First-principles data

At the DFT-r2SCAN level, WCr2 in Fd-3m shows a unit cell volume of 309.4 Å³, a number of formula units Z of 8 and a volume per atom of 12.89 Å³.

At the DFT-r2SCAN level, Ti2GeSi3 in Pmmn shows a cell volume V of 175.8 Å³ and a number of formula units Z of 2.

At the DFT-r2SCAN level, Hf3ZrC4 in Pm-3m shows a cell volume V of 101.1 Å³, a number of atoms in the cell of 8 and a volume per atom of 12.64 Å³.

According to r2SCAN+rVV10, RaO2 in I4/mmm has a cell volume (6 atoms) of 106.6 Å³.

According to rev-vdW-DF2, SrCaNI in P-3m1 has a unit cell volume (8 atoms) of 195.9 Å³ and a volume per atom of 24.49 Å³.

At the vdW-DF-cx level, Ba2OI2 in Ibam shows a unit-cell volume (Z = 4) of 700.2 Å³ and a volume per atom of 35.01 Å³.

According to MACE-MPA-0 (machine-learned potential), fluorite-type AuIn2 has a cell volume of 300.1 Å³ and a number of atoms in the cell of 12.

At the MACE-MPA-0 (machine-learned potential) level, SiGeN2O in P21 shows a volume of the conventional unit cell of 132.3 Å³ and a number of atoms in the cell of 10.

According to optB88-vdW, Y6As2P3Te in C2/m has a unit-cell volume of 586.7 Å³ and a number of atoms in the cell of 24.

At the r2SCAN+rVV10 level, In4AsP3 in Amm2 shows a cell volume V of 417.9 Å³, a number of atoms in the cell of 16 and a volume per atom of 26.12 Å³.

According to DFT-HSE06, Cu4PtAl5 in P4/mmm has a unit cell volume (10 atoms) of 135.9 Å³.

At the PET-OMat-S (machine-learned potential) level, Sr2Ca2Pt2Pd in R3m shows a unit-cell volume (hexagonal axes, 21 atoms) of 563.1 Å³ and a volume per atom of 26.81 Å³.

At the r2SCAN+rVV10 level, Hg2Au4S3 in Ibam shows a volume of the conventional unit cell of 794.2 Å³ and a number of atoms in the cell of 36.

At the vdW-DF-cx level, BN in P-6m2 shows a volume of the unit cell of 34.89 Å³ and a number of atoms in the cell of 4.

According to DFT-r2SCAN, Y2AuGe3 in Fmmm has a unit-cell volume of 1013 Å³ and a number of atoms in the cell of 48.

According to DFT-r2SCAN, B3 LiCl has a unit cell volume of 163.4 Å³ and a number of atoms in the cell of 8.

According to DFT-r2SCAN, defect chalcopyrite MnGa2S4 has a volume of the conventional unit cell (14 atoms) of 306.2 Å³.

According to r2SCAN+SOC, Ti3Si3Mo2Ru4 in I4/mmm has a unit cell volume of 330.0 Å³, a number of atoms in the cell of 24 and a volume per atom of 13.75 Å³.

According to DFT-r2SCAN, Pd2Pt3Zn2 in C2/m has a cell volume V (14 atoms) of 204.0 Å³.

At the DFT-PBEsol level, In5NP4 in R3m shows a unit-cell volume (hexagonal axes, 30 atoms) of 699.4 Å³.

According to RPBE, zincblende GaSb in F-43m has a cell volume (8 atoms) of 248.5 Å³.

At the DFT-r2SCAN level, SiGe in Cm shows a unit cell volume of 341.6 Å³ and a number of formula units Z of 8.

According to PET-OMat-S (machine-learned potential), YNiSn in P-62m has a unit cell volume (Z = 3) of 180.8 Å³.

At the DFT-PBE level, Hf2ZrSiO8 in Pmm2 shows a volume of the conventional unit cell of 130.5 Å³, a number of formula units Z of 1 and a volume per atom of 10.88 Å³.

According to DFT-PBEsol, WSiGe2 in P-4m2 has a unit cell volume (Z = 1) of 87.61 Å³.

At the mBEEF level, hcp Nb in P63/mmc shows a unit cell volume of 36.22 Å³, a number of atoms in the cell of 2 and a volume per atom of 18.11 Å³.

At the MACE-MPA-0 (machine-learned potential) level, IrCoSi2 in P21 shows a cell volume (Z = 2) of 96.91 Å³.

According to DFT-r2SCAN, Ge5C in P-3m1 has a unit-cell volume of 229.7 Å³ and a number of formula units Z of 2.

At the DFT-PBEsol level, Ta3FePd in Cmme shows a volume of the conventional unit cell (Z = 8) of 629.4 Å³.

At the r2SCAN+rVV10 level, rocksalt NaBr shows a unit cell volume (Z = 4) of 205.0 Å³ and a volume per atom of 25.63 Å³.

At the rev-vdW-DF2 level, RbI2Cl in P4/mmm shows a conventional cell volume (4 atoms) of 184.2 Å³.

According to DFT-r2SCAN, Ta5W4Cu in P4/mmm has a volume of the unit cell of 164.7 Å³ and a number of formula units Z of 1.